Calculated properties

crystal	space group	method	result
lithium calcium osmium oxide Li₂CaOsO₆	#14	r2SCAN meta-GGA	energy offset between the first and second valence bands 0.00 eV
P4₂/mnm MgTa₂O₆(100)/Fm-3m CdO(100) interface	-	r2SCAN+rVV10 with HSE06 band edges	valence band offset E_v(MgTa₂O₆) − E_v(CdO) -0.641 eV; conduction band offset E_c(MgTa₂O₆) − E_c(CdO) 2.92 eV
Sc₄HfPt₅ intermetallic	#123	r2SCAN meta-GGA	heat of formation -1.2 eV per atom
C₂₄H₂₄N₄O₄Si	#2	r2SCAN+rVV10	average volume of nitrogen atoms by Bader partitioning 14.2 Å^3; average volume of hydrogen atoms by Bader partitioning 6.6 Å^3; average volume of silicon atoms by Bader partitioning 2.7 Å^3; average volume of carbon atoms by Bader partitioning 10.1 Å^3; average volume of oxygen atoms by Bader partitioning 16.3 Å^3